Calculated properties

When rhombohedral Bi$_6$TeO$_{12}$ (R$\bar{3}$) is calculated with r2SCAN+rVV10, the net moment is 0.00 μB/atom.

When wurtzite HgTe (P63mc) is calculated with r2SCAN+rVV10, the net moment is 0.00 μB/atom.

When orthorhombic Sn$_2$Sr$_5$ (Ibam) is calculated with r²SCAN, the net moment is 0.00 μB/atom.

We ran HSE on orthorhombic Pt$_2$Y$_2$O$_7$ (Imma) and found that its net moment is 0.00 μB/atom.

When tetragonal GaZr$_2$ (I4/mcm) is calculated with GGA-PBEsol, the net moment is 0.00 μB/atom.

When MnRhSn4 (I422) is calculated with r²SCAN, the net moment is 0.00 μB/atom.

When tetragonal Mo$_2$AcSrO$_8$ (I$\bar{4}$m2) is calculated with r2SCAN+U, the net moment is 0.00 μB/atom.

We ran rVV10 on triclinic C$_{14}$H$_{10}$Br$_4$FeS$_9$ (P$\bar{1}$) (at 4 GPa) and found that its net moment is 0.13 μB/atom.